Computed values

Ge3Pt8Si5 in #8, neutral Ge-on-Si antisite (next to 1 Ge, 6 Pt and 1 Si), supercell of 32 atoms by r²SCAN => average displacement of first-nearest-neighbor atoms away from the defect site 0.048 Å, largest displacement magnitude among host-lattice atoms 0.104 Å
As2Cl2CrZn3 in #35, neutral As vacancy, supercell of 32 atoms by GGA-PBEsol => average displacement of first-nearest-neighbor atoms away from the defect site -0.129 Å, largest displacement magnitude among host-lattice atoms 0.752 Å
AlMo6Pt in #200, neutral Mo vacancy, supercell of 32 atoms by GGA-PBEsol => average displacement of first-nearest-neighbor atoms away from the defect site -0.016 Å, largest displacement magnitude among host-lattice atoms 0.148 Å
WMo3Te8 in Imm2, neutral Mo vacancy (site 1 of 2), 24-atom cell by rev-vdW-DF2 => average displacement of first-nearest-neighbor atoms away from the defect site -0.075 Å, largest displacement magnitude among host-lattice atoms 0.126 Å
CsGa2RbS4 in #5, neutral Rb vacancy, supercell of 32 atoms by GGA-PBE => average displacement of first-nearest-neighbor atoms away from the defect site 0.142 Å, largest displacement magnitude among host-lattice atoms 0.335 Å
AlGa5N6 in #157, neutral N vacancy (site 1 of 3), supercell of 36 atoms by GGA-PBEsol => average displacement of first-nearest-neighbor atoms away from the defect site -0.066 Å, largest displacement magnitude among host-lattice atoms 0.074 Å
HfO2 in P42/nmc, neutral Hf vacancy, under +3% of biaxial strain in the (001) plane, 24-atom cell by GGA-PBEsol => average displacement of first-nearest-neighbor atoms away from the defect site 0.148 Å, largest displacement magnitude among host-lattice atoms 0.223 Å
BaZrO3 in I4/mcm, neutral Ba vacancy, 30-atom cell by GGA-PBE => average displacement of first-nearest-neighbor atoms away from the defect site 0.072 Å, largest displacement magnitude among host-lattice atoms 0.168 Å
anti-rutile dititanium nitride, neutral N vacancy, supercell of 24 atoms by GGA-PBE => average displacement of first-nearest-neighbor atoms away from the defect site 0.029 Å, largest displacement magnitude among host-lattice atoms 0.064 Å
Hf3N5Zr2 in #166, neutral Zr vacancy, supercell of 30 atoms by GGA-PBE => average displacement of first-nearest-neighbor atoms away from the defect site 0.074 Å, largest displacement magnitude among host-lattice atoms 0.092 Å
Si8Ti3Zr in #8, neutral Si vacancy (site 4 of 6), supercell of 24 atoms by GGA-PBEsol => average displacement of first-nearest-neighbor atoms away from the defect site -0.009 Å, largest displacement magnitude among host-lattice atoms 0.119 Å
manganese dioxide (MnO2) in #102, neutral Mn vacancy, supercell of 36 atoms by r²SCAN => average displacement of first-nearest-neighbor atoms away from the defect site 0.113 Å, largest displacement magnitude among host-lattice atoms 0.185 Å
CdHgS8Zn6 in #156, neutral S vacancy (site 4 of 8), supercell of 48 atoms by GGA-PBEsol => average displacement of first-nearest-neighbor atoms away from the defect site -0.142 Å, largest displacement magnitude among host-lattice atoms 0.700 Å
CNNbTa in #160, neutral N vacancy, supercell of 28 atoms by GGA-PBEsol => average displacement of first-nearest-neighbor atoms away from the defect site -0.004 Å, largest displacement magnitude among host-lattice atoms 0.059 Å
cadmium telluride (CdTe) in #156, neutral Cd-on-Te antisite, supercell of 36 atoms by GGA-PBE => average displacement of first-nearest-neighbor atoms away from the defect site 0.070 Å, largest displacement magnitude among host-lattice atoms 0.176 Å
potassium tetrafluoromanganate(II) (K2MnF4) in #139, neutral Mn vacancy, supercell of 28 atoms by GGA-PBEsol => average displacement of first-nearest-neighbor atoms away from the defect site 0.269 Å, largest displacement magnitude among host-lattice atoms 0.401 Å